| crystal | symmetry | method | result |
|---|---|---|---|
| monoclinic Sc₃Au₂Al₂Zn₂ | Cm, #8 | SevenNet-0 (machine-learned potential) | cell volume V 330.1 Å³; number of formula units Z 2 |
| orthorhombic Ni₃RhGe₂ | Pmc2₁, #26 | r2SCAN | unit cell volume 148.2 Å³; number of formula units Z 2 |
| CsAgSiCl6 | P21 | r2SCAN+rVV10 | unit cell volume (Z = 2) 503.3 Å³ |
| orthorhombic HfTi | Cmmm, #65 | PET-OMat-S (machine-learned potential) | unit-cell volume 79.31 Å³; number of formula units Z 2 |
| FrK3Br4 | Cmmm | r2SCAN | cell volume 643.2 Å³; number of atoms in the cell 16 |
| trigonal Pb₂GeSe₃ | P3̄m1, #164 | r2SCAN+rVV10 | unit cell volume (Z = 1) 158.9 Å³ |
| rhombohedral MgCd₃Te₄ | R3m, #160 | PET-OMat-S (machine-learned potential) | volume of the conventional unit cell (hexagonal axes, 24 atoms) 861.3 Å³; volume per atom 35.89 Å³ |
| Zr3Mo2VN6 | P3m1 | PBEsol | unit cell volume (Z = 1) 128.2 Å³ |
| cubic CsRbZrI₆ | F4̄3m, #216 | PBEsol | cell volume 1517 Å³; number of atoms in the cell 36 |
| cubic LiSr | Pm3̄m, #221 | r2SCAN | volume of the unit cell 78.14 Å³; number of formula units Z 1 |
| cubic Cs₂KIrBr₆ | Fm3̄m, #225 | AM05 | unit cell volume (40 atoms) 1433 Å³ |
| tetragonal ScNbSi | P4/nmm, #129 | PBEsol | cell volume (Z = 2) 108.5 Å³ |